| Formula | Symmetry | Method | Result |
|---|---|---|---|
| BaFe2OS2 | Pmmn | r²SCAN | unit cell volume 243.8 Å³; number of formula units Z 2; volume per atom 20.32 Å³ |
| Sr2Ti3O8 | C2/m | MACE-MPA-0 (machine-learned potential) | unit cell volume 353.6 Å³; number of formula units Z 2 |